Simulation summary

Formula, Symmetry, System, Theory, Remark, Defect formation energy E^f for a mid-gap Fermi level [eV]
SbAs3Se6, #11, "As antisite on the Sb site (As_Sb), in the growth environment that most promotes this defect", r2SCAN+rVV10 with HSE06 band edges, further charges may be stable, 0.03
SI2O6, #15, "Cu at an interstitial site (Cu_i), equilibrated with the crystal's decomposition phases", r2SCAN+rVV10 with HSE06 band edges, further charges may be stable, 2.34
BaGa(BO3)F2, P63/m, "O vacancy, in the growth that favours it most", r2SCAN with HSE06 band edges, further charges may be stable, 1.82
MgGa2SiAs4, #121, "substitutional vanadium impurity at the Mg site, in the growth environment that most promotes this defect", r2SCAN with HSE06 band edges, further charges may be stable, 1.21
AgAlSiSe4, #82, "substitutional F impurity at the Se site (F_Se), in the growth environment that most promotes this defect", r2SCAN+rVV10 with HSE06 band edges, -, 2.06
MgAl2Se4, #166, "substitutional N impurity at the Se site (N_Se), Wyckoff position 6c at (0, 0, 0.12), growth conditions giving the defect its lowest formation energy", r2SCAN+rVV10 with HSE06 band edges, further charges may be stable, 1.51
AgGaSeS, I212121, "Se vacancy, in the growth that favours it most", r2SCAN with HSE06 band edges, -, 1.69
LiGaSi2O6 clinopyroxene, #15, "Si antisite on the Ga site (Si_Ga), in the growth environment that most promotes this defect", r2SCAN with HSE06 band edges, "further charges may be stable; The perfect crystal gains by a distortion that a defect or a carrier set off in another calculation, so it is probably unstable at 0 K, and these numbers are for the undistorted form", 0.47
CdZnTe2, #160, "substitutional Li impurity at the Cd site (Li_Cd), in the growth environment that most promotes this defect", r2SCAN+rVV10 with HSE06 band edges, -, -0.01
zinc blende InP, -, "substitutional Se impurity at the P site (Se_P), in the growth environment that most promotes this defect", r2SCAN+rVV10 with HSE06 band edges, further charges may be stable, -0.07
AuInS, #14, "substitutional Cr impurity at the In site (Cr_In), in the growth environment that most promotes this defect", r2SCAN with HSE06 band edges, further charges may be stable, 2.18
rhombohedral B4C, R-3m, "C vacancy, site 3a at 0 0 0, in the growth that favours it most", r2SCAN with HSE06 band edges, -, 0.12
Tb2Ti2O5S2, #139, "Tb vacancy defect (v_Tb), in the growth environment that most promotes this defect", r2SCAN with HSE06 band edges, further charges may be stable, 2.54
CaIr2P2, #154, "substitutional As impurity at the P site (As_P), in the growth environment that most promotes this defect", r2SCAN with HSE06 band edges, -, 0.20
Ca2MgAs2, #36, "Ca antisite on the Mg site (Ca_Mg), in the growth environment that most promotes this defect", r2SCAN+rVV10 with HSE06 band edges, -, 0.71
ScInS2, #166, "substitutional Mg impurity at the Sc site (Mg_Sc), in the growth environment that most promotes this defect", r2SCAN with HSE06 band edges, -, 0.26